Calculated properties

- Ti2IrAl3 (space group P63/mmc): r²SCAN mass density 6.59 g cm⁻³, signed distance to the hull of all other phases (positive above) 56 meV/atom, cohesive energy 5.26 eV/atom, N(EF) 0.51 per eV per atom
- ZnCoO2 (space group I-42d, #122): r2SCAN+U mass density 5.45 g cm⁻³, signed distance to the hull of all other phases (positive above) 12 meV/atom
- Ta3MnFe8 (space group P3m1, #156): r²SCAN mass density 10.92 g cm⁻³, signed distance to the hull of all other phases (positive above) 14 meV/atom, cohesive energy 5.46 eV/atom, N(EF) 0.59 per eV per atom
- Au2In4Pb (space group I4mm, #107): r²SCAN mass density 10.46 g cm⁻³, average distance from each atom to its closest neighbor 3.041 Å, unit-cell edge length a 3.380 Å, lattice parameter c 29.46 Å, ⟨dNN⟩ (Pb site, 13-fold coordination) 3.401 Å
- TiCoAs (space group P-62m, #189): r²SCAN mass density 7.49 g cm⁻³, signed distance to the hull of all other phases (positive above) 140 meV/atom, cohesive energy 4.81 eV/atom, N(EF) 0.44 per eV per atom
- W2RuC (space group P-3m1, #164): r²SCAN mass density 15.79 g cm⁻³, signed distance to the hull of all other phases (positive above) 156 meV/atom, cohesive energy 7.41 eV/atom, N(EF) 0.70 per eV per atom
- a-Zr0.69Al0.19Ti0.12O1.905: r2SCAN+rVV10 (remark: a learned potential made the glass) ρ 5.021 g cm⁻³, modulus of elasticity 145.836 GPa, mean cationic coordination number ⟨CN⟩ 6.107, average bond length 2.066 Å, energy of formation -3.543 eV/atom
- AuO (space group P21/c): r²SCAN mass density 11.96 g cm⁻³, average distance from each atom to its closest neighbor 2.018 Å, unit-cell edge length a 5.907 Å, unit cell dimension b 3.775 Å, lattice parameter c 5.655 Å, conventional unit cell angle β 110.4 °